DFT results

We ran r2SCAN+rVV10 on TiSn3S5Se3 [P3m1] and found that its volume is 23 Å3/atom.

We ran PBEsol on HgZn2S2Te [No. 156] and found that its volume is 24 Å3/atom.

When GdBiO3 [No. 8] is calculated with r²SCAN, the volume is 17 Å3/atom.

When In3Al3P4As2 [No. 156] (biaxially strained by +3% in the (0001) plane) is calculated with GFN1-xTB (tight binding), the volume is 25 Å3/atom.

When MgGa4Se7 [No. 44] is calculated with r²SCAN, the volume is 26 Å3/atom.

We ran PBEsol on V4BeC4 [No. 87] and found that its volume is 9 Å3/atom.

When Mg12PtIn3 [P4/mmm] is calculated with r²SCAN, the volume is 21 Å3/atom.

When Y5Pt3 [No. 193] is calculated with r²SCAN, the volume is 24 Å3/atom.

When AgZn4Ga5 [No. 12] is calculated with r²SCAN, the volume is 17 Å3/atom.

We ran LAK on NaIn2Cl3 [Immm] and found that its volume is 30 Å3/atom.

We ran r2SCAN+rVV10 on Rb3HoSb2Te6 [C2/m] and found that its volume is 37 Å3/atom.

When CuInSn [No. 216] is calculated with PET-OMat-S (machine-learned potential), the volume is 22 Å3/atom.

We ran r²SCAN on UCuSn [No. 194] and found that its volume is 23 Å3/atom.

When CaCuO2 [No. 65] is calculated with LDA+U, the volume is 11 Å3/atom.

We ran r²SCAN on CuZnIrO4 [No. 74] and found that its volume is 11 Å3/atom.

We ran r2SCAN+rVV10 on YbI2 [P-3m1] and found that its volume is 39 Å3/atom.

When AlBP2 [No. 160] (+1% strain applied along the [0001] axis) is calculated with LDA, the volume is 16 Å3/atom.

When Sn4Ge5Si5 [No. 160] (biaxially strained by -1% in the (0001) plane) is calculated with vdW-DF2, the volume is 28 Å3/atom.

When Cd4Zn3S5Te2 [No. 160] is calculated with WC, the volume is 24 Å3/atom.

When RuPt2 [No. 194] is calculated with r²SCAN, the volume is 15 Å3/atom.

When Ba3Au3In8 [No. 12] is calculated with r²SCAN, the volume is 27 Å3/atom.

We ran AM05 on osmium disilicide [No. 225] and found that its volume is 15 Å3/atom.

When Cs5Ag5ZnAs4 [No. 11] is calculated with r2SCAN+rVV10, the volume is 34 Å3/atom.

When Mg31GaAsSe31 [No. 160] is calculated with HSEsol, the volume is 26 Å3/atom.